Compound, Symmetry, Method, Result
Lu3Rh2Pt intermetallic, P4/mmm, WC, unit-cell volume 111.8 Å³; number of formula units Z 1
La6CuCd2, P-62m, PBEsol, unit-cell volume (9 atoms) 262.2 Å³